DFT (PBEsol) gives CsCuSe (Cmcm) an a of 5.440 angstrom, a b of 15.29 angstrom, a lattice parameter c of 5.109 angstrom, a mass per unit volume of 4.303 g/cm³ and an average nearest-neighbor distance of 2.709 angstrom.
DFT (r2SCAN) predicts that Al2Au3Zr2 (C2/m) has a C46 of -0.3 GPa.
DFT (r2SCAN) predicts that F44Pa4Sr7Zr (P1) has a ΔH_f of -3.67 eV atom⁻¹.
r2SCAN+U predicts that CoGeNiO4 (Imma) has a specific heat c_v at 298 K of 0.515 kJ/(kg K).
DFT (r2SCAN) predicts that CHfScSn (P6_3mc) has an interband ε_2 at 0.5 eV of 52, an interband ε_2 at 0.75 eV of 39, an interband ε_2 at 1 eV of 29, an interband ε_2 at 1.25 eV of 22, an interband ε_2 at 1.5 eV of 18 and an interband ε_2 at 2 eV of 19.
GW (G0W0@r2SCAN) predicts that BeCdP4Sn2 (I-4) has a theoretical direct band gap of 1.65 eV, a Z_VBM of 0.77, a Z(CBM) of 0.78, a theoretical E_gap with SO coupling of 1.62 eV and a theoretical smallest same-k valence-to-conduction gap with SOC of 1.62 eV.
r2SCAN with spin–orbit coupling gives BCoRh2Sc (P4/mmm) a μ_orb of Sc (spins ∥ c) of -0.003 μB, a μ_orb of Co (spins ∥ c) of 0.068 μB and a m_L(Sc) with spins along the a direction of -0.002 μB.
r2SCAN+rVV10 predicts that cubic Sc3InN (110) on top of CdSb-type ZnAs (010) (remark: this method failed a lab check: work of separation) has a work of separation (WoS) of 1.90 J/m2.
r2SCAN+rVV10 predicts that NiPt3Ta (C2/c) has an average volume per atom of 14.6 Å³/atom.
DFT (PBEsol) predicts that BaCuSn (Imm2) has a bulk resistivity at room temperature of 60.1 micro-ohm cm.
HSE12s gives a (110) thin film of AlAu2 (≈10 Å thick, Au → Hg substitution at the outermost Au sites) a theoretical bandgap energy of 0.00 eV.
r2SCAN+rVV10 predicts that AsScSr (I4/mmm) has a 3d-projected electron count per Sc site in the occupied bands of 1.9, an E_F-referenced center of mass of the occupied Sc 3d partial DOS of -1.67 eV, a 4s-projected electron count per As site in the occupied bands of 1.7, an E_F-referenced center of mass of the occupied As 4s partial DOS of -11.32 eV, a 4p-projected electron count per As site in the occupied bands of 4.5 and an E_F-referenced center of mass of the occupied As 4p partial DOS of -3.31 eV.